Calculated properties

[Boltzmann equation in PET-OMat, on a structure that the potential relaxed and DFT didn't] Dy₂MgReO₆ (P2₁/c), temperature: 300: ratio of the best direction's lattice thermal conductivity to the worst's at 300 K by the Boltzmann equation in a learned potential = 1.24, mean width of the phonons, as a share of their frequency, at 300 K by the Boltzmann equation in a learned potential = 3.00 %, share of the lattice thermal conductivity that is tunnelling between modes at 300 K by the Boltzmann equation in a learned potential = 12.00 %, share of the heat-carrying phonons' scattering that is by four-phonon collisions at 300 K by the Boltzmann equation in a learned potential = 12.0 %, free path beyond which half of the heat is carried at 300 K by the Boltzmann equation in a learned potential = 36.6 nm